Simulation summary

## cubic Ge(111)/trigonal Li2ZrF6(10-10) interface
r2SCAN+rVV10 with HSE06 band edges results
valence-band edge of Ge above that of Li2ZrF6: 5.93 eV
conduction-band edge of Ge above that of Li2ZrF6: -2.39 eV

## CaSc2S4 (space group Pnma), holes
r2SCAN + SOC results
S (600 K, doping 1e+18 cm⁻³): 591 μV/K
S (600 K, doping 1e+19 cm⁻³): 394 μV/K
S (600 K, doping 1e+20 cm⁻³): 205 μV/K
S (600 K, doping 1e+21 cm⁻³): 81 μV/K

## K2ZnGeS4 (space group I-42m), temperature: 300
DFT-HSE06 results
κL along the highest-κL direction (BTE, HSE06, 300 K): 4.00 W/m-K
mean lattice contribution to the thermal conductivity at 300 K with all elements monoisotopic (Boltzmann equation, HSE06): 1.99 W/m-K
proportion of heat-carrying phonon scattering due to 4-phonon interactions at 300 K (Peierls-Boltzmann equation, HSE06 hybrid functional): 21.1 %
HSE06 BTE mean free path Λ50 at 50% thermal conductivity accumulation at 300 K: 8.7 nm
HSE06 lattice thermal conductivity in the a direction at 300 K from the phonon BTE: 0.94 W/m-K
BTE-calculated LTC along the b axis at 300 K using HSE06: 0.94 W/m-K

## HfSe3 (space group P21/m), absolute temperature 600 K
r2SCAN+rVV10 results
median heat-carrier MFP: 18 nm
median group speed of heat-conducting phonon modes: 1.9 km s⁻¹
median phonon lifetime (heat-carrying modes): 8.2 ps

## KNbO3/Ca0.5Pb0.5Hf0.5Ti0.5O3 interface grown on SrTiO3(001)
a dielectric-dependent hybrid + SOC results
valence-band edge of KNbO3 above that of Ca0.5Pb0.5Hf0.5Ti0.5O3: -1.278 eV
calculated Eg(KNbO3): 2.983 eV
calculated Eg(Ca0.5Pb0.5Hf0.5Ti0.5O3): 3.140 eV

## FrAuPaTe3 (space group Cmcm)
r2SCAN+rVV10 results
magnitude of the Pa spin magnetic moment with spin-orbit coupling: 0.98 μ_B

## Y2Co3Ga4 (space group Fmmm)
DFT-r2SCAN results
ΔEf: -0.36 eV/atom

## Ba2InBiAs (space group P21/m)
r2SCAN+rVV10 results
absolute value of eQV_zz/h at the bismuth nucleus: 422 MHz
highest nuclear quadrupole resonance frequency of bismuth: 68.8 MHz
electric field gradient (EFG) Vzz at arsenic nuclei: 15.4 ×10²¹ V/m²
ηQ(As): 0.44
absolute value of eQV_zz/h at the arsenic nucleus: 116 MHz
highest nuclear quadrupole resonance frequency of arsenic: 59.9 MHz

## PbS2, (010) film, film thickness ~10 Å
HSE06+BSE results
EB of the lowest-lying direct exciton: 0.391 eV
photon energy of the first optically allowed exciton resonance: 0.929 eV

## Li2In2SiSe6 (space group Cc), V(In) defect, site at 0.34 0.07 0.01, multiplicity 4, Wyckoff letter a
DFT-HSE06 results
remark: further charges may be stable
E(-/3-) - E_VBM: 1.90 eV
E_CBM - E(-/3-): 0.56 eV

## Pt4Cu5Ge (space group P-1)
DFT-r2SCAN results
stiffness coefficient c44: 81.1 GPa
stiffness coefficient c55: 57.7 GPa
stiffness coefficient c66: 56.3 GPa
stiffness coefficient c14: 11.6 GPa
stiffness coefficient c15: 24.3 GPa
stiffness coefficient c16: -13.9 GPa

## Mn5P4 (space group I4/m)
DFT-r2SCAN results
bulk elastic modulus: 44 GPa

## Ba4SbS2 (space group Cmcm)
r2SCAN+rVV10 results
density of states at the Fermi level: 0.093 per eV per atom

## Rh2ZnAl (space group Pmma)
DFT-r2SCAN results
hyperbolic bandwidth: 0.00 eV
mean interband ε″ (800–2500 nm): 19

## Zn2InGaO5 (space group P63/mmc)
DFT-r2SCAN results
electron Fröhlich coupling constant: 1.04
polaron binding energy E_pol (electron): 70 meV
e⁻ polaron eff. mass: 0.28 m₀
valence-band Fröhlich constant: 4.36
binding energy of the hole polaron: 308 meV
mean longitudinal optical phonon energy: 66 meV

## La2AsTe (space group R-3m)
r2SCAN+rVV10 results
absolute value of eQV_zz/h at the arsenic nucleus: 7.22 MHz
highest nuclear quadrupole resonance frequency of arsenic: 3.61 MHz
electric field gradient (EFG) Vzz at tellurium nuclei: 0.51 ×10²¹ V/m²
ηQ(Te): 0.00

## Sr(OH)2 (001) (space group Pnma), outermost layer OH, subsurface H, O and Sr, from the bulk band edges
DFT-r2SCAN results
surface ionization potential: 6.24 eV

## Ag2SiSe3 (space group Cc)
PET-OMat-S+D3(BJ) (machine-learned potential) results
frequency of the lowest Γ-point optical mode (negative values denote imaginary frequencies): 36.63 cm⁻¹

## orthorhombic GeS(001)/cubic SrO(100) interface
r2SCAN+rVV10 with HSE06 band edges results
valence-band edge of GeS above that of SrO: 1.73 eV
conduction-band edge of GeS above that of SrO: -1.35 eV

## wurtzite-derived Zn3WN4, interstitial Zn (Zn(i)) diffusion, ion charge: 2, path: the easiest
HSE06 on a learned potential's paths results
migration energy: 0.33 eV

## V7Si (space group I4/mmm)
DFT-r2SCAN results
ratio of absorption cross-section to particle volume for a small sphere suspended in water at wavelengths of 400 to 700 nm: 11 μm²/μm³
ratio of absorption cross-section to particle volume for a small sphere suspended in water at wavelengths of 700 to 1350 nm: 4.4 μm²/μm³

## ZnC4N2S4O8F12 (space group P21/c), (001) surface, ending in F (out of NOF) over F, CF, NO (out of NOF), S, OF, S, O, C, O, ZnF4, O, C, O, S, OF, S and NOF, from the bulk band edges
r2SCAN+rVV10 results
surface ionization potential: 8.15 eV

## C15H11BrO2S (space group P-1)
r2SCAN+rVV10 results
stiffness coefficient c11: 17.0 GPa
stiffness coefficient c12: 12.6 GPa
stiffness coefficient c13: 7.8 GPa
stiffness coefficient c22: 16.6 GPa
stiffness coefficient c23: 8.7 GPa
stiffness coefficient c33: 30.1 GPa

## Ca2LaRhO6 (space group P21/c)
DFT-HSE06 results
calculated minimum direct band gap: 1.52 eV